Calculated properties

We ran HSE06 on monoclinic MnRuRh2Ga2 (space group Cm) and found that its unit cell volume is 327.7 Å³, its number of atoms in the cell is 24 and its volume per atom is 13.65 Å³.